Computed values

Task: estimate the DFT (r2SCAN) result for Ru2AlGe2 (P4/mmm).
Answer: unit cell volume 74.20 Å³ and number of formula units Z 1

Q: What does BEEF-vdW give for Al4Se3S (Cm)?
A: The unit cell volume (16 atoms) is 418.1 Å³ and the volume per atom is 26.13 Å³.

Task: estimate the DFT-PBEsol result for VRuNi2 (P4/mmm).
Answer: unit cell volume (4 atoms) 46.40 Å³

Task: estimate the PET-OMat-S (machine-learned potential) result for Ca4GeTe5 (I4/mmm).
Answer: unit cell volume (20 atoms) 636.0 Å³

Task: estimate the DFT (r2SCAN) result for Ni3S2 (R32).
Answer: unit cell volume (hexagonal axes, Z = 3) 197.0 Å³ and volume per atom 13.13 Å³

Task: estimate the DFT-PBEsol result for TiCu2Al (P63/mmc).
Answer: unit cell volume 109.7 Å³, number of atoms in the cell 8 and volume per atom 13.72 Å³

Task: estimate the HSE06+D3 result for chalcopyrite AgGaSe2.
Answer: unit cell volume (Z = 4) 383.4 Å³

Task: estimate the EAM (force field) result for PdAu4Al (Amm2).
Answer: unit cell volume 198.9 Å³ and number of atoms in the cell 12

Q: What does r²SCAN+D4 give for GeNCl (Pmmn)?
A: The unit cell volume (6 atoms) is 95.88 Å³ and the volume per atom is 15.98 Å³.

Q: What does DFT (r2SCAN) give for LaZnPO (R-3m)?
A: The unit cell volume (hexagonal axes) is 443.5 Å³ and the number of atoms in the cell is 24.

Q: What does r²SCAN+rVV10 give for Fr3RbPt2BiSb3 (Pm)?
A: The unit cell volume (Z = 1) is 391.3 Å³.

Task: estimate the MS-PBEl result for Mg3PtPd2 (P4/mmm).
Answer: unit cell volume (Z = 1) 94.10 Å³